DFT results

Compound; Symmetry; lab value; Method; Remark; Result
CGeHf₂ MAX phase; -; -; r2SCAN meta-GGA; -; "Ge quadrupolar coupling constant C_Q (absolute value) 95.2 MHz; frequency of the uppermost Ge NQR line 15.9 MHz; V_zz(C) 0.18 ×10²¹ V/m²; electric field gradient asymmetry η at the carbon nucleus 0.00"
PdSr₄Zn; No. 15; -; r2SCAN meta-GGA; -; "magnetization 0.022 T; spin polarization ratio at the Fermi level 6 %"
OPSmZn; No. 166; -; HSE06 hybrid DFT; -; maximum directional lattice thermal conductivity κ_lat at T = 300 K (BTE with HSE06 force constants) 9.84 W/(m·K)
GaSe (gallium selenide); No. 140; GaSe (ε): band gap = 2.0 eV (298 K, direct); HSE06+D3; -; calculated energy gap 0.50 eV
NaLa(SO₄)₂·H₂O; No. 152; -; r2SCAN + spin-orbit coupling; -; "spin splitting ΔE_VB 2 meV; conduction-band spin splitting Δ_c 10 meV"
BaK₂NpTe₄; No. 10; -; r2SCAN+rVV10; -; net spin moment 0.00 μB/atom
Cd₆S₅Se; No. 157; -; optB88-vdW; doubtful: it includes the strain energy of another functional's geometry; E_form -0.73 eV per atom
rhombohedral TlErS₂(0001) on top of cubic GaAs(111)B; -; -; r2SCAN+rVV10 with HSE06 band edges; 4f levels left out; "band offset VBM(TlErS₂) − VBM(GaAs) -1.53 eV; band offset CBM(TlErS₂) − CBM(GaAs) -1.02 eV"